At the MACE-MPA-0 (machine-learned potential) level, monoclinic strontium selenite in P2_1/m, #11 shows a cell volume (Z = 2) of 161.6 Å³.
At the SevenNet-0 (machine-learned potential) level, γ′-Fe3PdN shows a cell volume of 57.62 Å³, a number of formula units Z of 1 and a volume per atom of 11.52 Å³.
According to PBEsol, trigonal In2Ga2NSb3 in P3m1, #156 has a cell volume (Z = 1) of 211.0 Å³ and a volume per atom of 26.38 Å³.
According to r²SCAN+rVV10, tetragonal LiZn2InTe4 in I-42m, #121 has a cell volume (Z = 2) of 481.9 Å³.
At the PET-OMat-S+D3(BJ) (machine-learned potential) level, rhombohedral Y2InGaN4 in R3m, #160 shows a cell volume (hexagonal axes, 24 atoms) of 306.0 Å³ and a volume per atom of 12.75 Å³.
At the r²SCAN level, wurtzite indium nitride in P6_3mc, #186 shows a cell volume (Z = 2) of 62.56 Å³.
According to r²SCAN+D3(BJ)-ATM, CdPSe2S in C2/m has a cell volume of 483.8 Å³, a number of formula units Z of 4 and a volume per atom of 24.19 Å³.
At the r²SCAN level, cubic Na6MnCl8 in Fm-3m, #225 shows a cell volume (Z = 4) of 1391 Å³ and a volume per atom of 23.18 Å³.
According to PBEsol, Sc4Se4TeS in C2/m has a cell volume of 480.4 Å³, a number of formula units Z of 2 and a volume per atom of 24.02 Å³.
At the SevenNet-0 (machine-learned potential) level, tetragonal MgCd4O5 in I4/m, #87 shows a cell volume of 258.8 Å³, a number of atoms in the cell of 20 and a volume per atom of 12.94 Å³.
At the r²SCAN level, hexagonal NaPt3B in P6/mmm, #191 shows a cell volume (10 atoms) of 147.8 Å³.
According to LDA+SOC, KRbNaInF6 in F-43m has a cell volume (Z = 4) of 595.5 Å³.
According to r²SCAN+rVV10, trigonal Sn2SeS3 in P-3m1, #164 has a cell volume of 287.2 Å³ and a number of formula units Z of 2.
According to MACE-MPA-0 (machine-learned potential), monoclinic MgAgInSe3 in Cm, #8 has a cell volume of 341.0 Å³, a number of atoms in the cell of 12 and a volume per atom of 28.42 Å³.
According to LDA, hexagonal Mo3InSe3 in P6_3/m, #176 has a cell volume (14 atoms) of 287.2 Å³.
According to r²SCAN, Ba4Mo3O10 in P21 has a cell volume (34 atoms) of 520.5 Å³.
According to r²SCAN, Ca5Sb6P2 in C2/m has a cell volume of 785.2 Å³, a number of formula units Z of 2 and a volume per atom of 30.20 Å³.
According to r²SCAN+rVV10, RbAu4In4 in I4/m has a cell volume of 464.9 Å³ and a number of formula units Z of 2.
At the HSE06 level, tetragonal ZrAg6Al in P4/mmm, #123 shows a cell volume of 144.9 Å³ and a number of atoms in the cell of 8.
According to PBEsol+D3(BJ)-ATM, cubic perovskite YAlO3 in Pm-3m has a cell volume of 48.90 Å³ and a number of formula units Z of 1.
According to PET-OMat-S (machine-learned potential), orthorhombic Ti2RhNiAg2Al2 in Fmm2, #42 has a cell volume (64 atoms) of 982.9 Å³ and a volume per atom of 15.36 Å³.
At the PBE+D3(BJ) level, tetragonal In3PSb2 in I-4m2, #119 shows a cell volume (12 atoms) of 384.3 Å³.
According to r²SCAN, YScIn2 in Pmmm has a cell volume (Z = 1) of 97.32 Å³.
At the PBE level, tetragonal NbZrO4 in P-4m2, #115 shows a cell volume (Z = 1) of 66.82 Å³.
At the r²SCAN level, rhombohedral CoTcO3 in R3c, #161 shows a cell volume (hexagonal axes, 30 atoms) of 314.4 Å³.
At the r²SCAN level, tetragonal CuPtCd4 in P4/mmm, #123 shows a cell volume (6 atoms) of 125.2 Å³.
According to MACE-MPA-0 (machine-learned potential), triclinic Si3GeN4SeO in P1, #1 has a cell volume (10 atoms) of 135.2 Å³.
According to PET-OMAD-S+D3(BJ) (machine-learned potential), monoclinic TaVO5 in P2_1/m, #11 has a cell volume (Z = 2) of 177.0 Å³.
According to r²SCAN, cubic La3CoSb in Pm-3m, #221 has a cell volume (5 atoms) of 146.7 Å³.
According to MACE-MPA-0 (machine-learned potential), orthorhombic Mg6Zn2S3O2SeTe2 in Pmm2, #25 (remark: doubtful: it relaxed to a cell whose proportions differ from the given one's by over 8%) has a cell volume (Z = 1) of 353.1 Å³ and a volume per atom of 22.07 Å³.
According to r²SCAN, tetragonal Sc2Zr3H4S2 in I4/mmm, #139 has a cell volume (22 atoms) of 306.2 Å³.
At the r²SCAN level, hexagonal YRuGa in P-62m, #189 shows a cell volume (Z = 3) of 166.2 Å³ and a volume per atom of 18.47 Å³.